* indium gallium titanium antimonide In2Ga3TiSb6 in Pmm2: DFT (PBEsol) unit-cell volume 371.0 Å³, number of formula units Z 1, volume per atom 30.92 Å³
* intermetallic Sc2Ni2Sn in P4/mbm: DFT (PBE) cell volume (10 atoms) 172.3 Å³
* C19H14O3 in P-1: r2SCAN+rVV10 unit cell volume 686.2 Å³, number of formula units Z 2
* Li2Sc2SiGe3O12 in P1: MACE-MPA-0 (machine-learned potential) unit cell volume 245.9 Å³, number of formula units Z 1
* silver cadmium sulfide Ag22Cd17S8 in P-4m2: r2SCAN+rVV10 volume of the conventional unit cell (47 atoms) 963.0 Å³
* CdBi4Sb4Se in R3m: r2SCAN meta-GGA cell volume V (hexagonal axes) 1242 Å³, number of formula units Z 3, volume per atom 41.39 Å³
* MnP-type palladium monosilicide: PET-OMAD-S (machine-learned potential) conventional cell volume 116.2 Å³, number of formula units Z 4
* Ta4MoW5 in P4/mmm: r2SCAN meta-GGA cell volume V 165.7 Å³, number of formula units Z 1
* AgBiPo2 in Pnma: r2SCAN+rVV10 unit cell volume 499.2 Å³, number of atoms in the cell 16
* Li2MnV2S6 in C2/m: r2SCAN meta-GGA unit cell volume (Z = 2) 377.3 Å³
* cadmium tin selenide Cd4SnSe5 in R-3m: r2SCAN meta-GGA unit cell volume (hexagonal axes) 714.6 Å³, number of formula units Z 3, volume per atom 23.82 Å³
* Na2HfCl4Br2 in C2/m: r2SCAN meta-GGA unit cell volume (18 atoms) 525.1 Å³
* intermetallic Y4MgIr in F-43m: r2SCAN meta-GGA volume of the conventional unit cell 2624 Å³, number of atoms in the cell 96, volume per atom 27.33 Å³
* intermetallic MgPt3Ag2 in P-3m1: HSE06 hybrid DFT unit cell volume 96.23 Å³, number of formula units Z 1, volume per atom 16.04 Å³
* GeO in Pca21: r2SCAN+rVV10 unit cell volume (8 atoms) 126.2 Å³
* PbZn4Te5 in I4/mmm: DFT (PBEsol) conventional cell volume (20 atoms) 501.9 Å³
* barium strontium molybdenum oxide BaSrMo2O8 in I-4: PET-OMAD-S (machine-learned potential) unit cell volume (24 atoms) 369.8 Å³
* intermetallic LiAg2Cd in Fm-3m: MACE-MPA-0 (machine-learned potential) conventional cell volume (Z = 4) 291.8 Å³
* Zr4HfO10 in R-3m: SevenNet-l3i5 (machine-learned potential) unit cell volume (hexagonal axes) 507.7 Å³, number of atoms in the cell 45, volume per atom 11.28 Å³
* Rh5As4P in P21/c: r2SCAN+rVV10 volume of the conventional unit cell 637.2 Å³, number of formula units Z 4
* rocksalt scandium nitride in Fm-3m: DFT (PBEsol) (remark: doubtful) cell volume 88.99 Å³, number of atoms in the cell 8
* barium magnesium oxide Ba3MgO4 in Cmc21: r2SCAN meta-GGA unit cell volume (32 atoms) 632.3 Å³
* cobalt manganese fluoride Co3MnF12 in P-1: r2SCAN+U cell volume 191.4 Å³, number of formula units Z 1
* MnCo3 in Pm-3m: DFT (PBEsol) cell volume (Z = 1) 40.56 Å³
* samarium molybdenum manganese germanide SmMoMnGe2 in P4/nmm: r2SCAN meta-GGA unit cell volume 187.1 Å³, number of atoms in the cell 10
* indium(I) chloride in P21/m: DFT (PBE) unit cell volume (4 atoms) 125.4 Å³
* intermetallic CoFe6Ni7 in P4/mmm: MEAM (force field) volume of the unit cell 160.2 Å³, number of formula units Z 1
* intermetallic ZrVRu2 in P4/mmm: PET-OMat-S (machine-learned potential) conventional cell volume (Z = 1) 62.31 Å³
* intermetallic TaMoW2 in P2/m: SG4 volume of the conventional unit cell (4 atoms) 64.20 Å³
* 2H-silver indium oxide in P63/mmc: SevenNet-0 (machine-learned potential) unit-cell volume (8 atoms) 123.4 Å³
* Rb2AuRhF6 in Fm-3m: PET-MAD-S 1.6+D3(BJ) (machine-learned potential) unit cell volume 666.3 Å³, number of atoms in the cell 40
* HfTiSbP in P63mc: PET-OMat-S (machine-learned potential) cell volume V (8 atoms) 155.6 Å³